Calculated properties

MS2 run on tetragonal TiTaV₂Ge₂ (space group P4mm) (remark: doubtful: it includes the strain energy of another functional's geometry) finished: heat of formation = -0.57 eV/atom
r²SCAN+rVV10 run on Rh4Si5Se3 (space group P1) finished: heat of formation = -0.52 eV/atom
DFT-r2SCAN run on InMg (space group P4/mmm) finished: heat of formation = -0.13 eV/atom
SOGGA run on rhombohedral VCrO₂ (space group R3̄m) (remark: not the ground state) finished: heat of formation = -1.55 eV/atom